[DFT-r2SCAN] Ca5Ga2N4 (space group Cmce): highest magnetic moment on any atom = 0.04 Bohr magnetons, magnetization = 0.04 T, absolute spin polarisation at the Fermi level = 69 %
[DFT-r2SCAN] LiBS2 (space group I-42d): theoretical density = 2.30 g/cc, decomposition energy (negative if stable) = 3 meV/atom, E_coh per atom = 4.34 eV/atom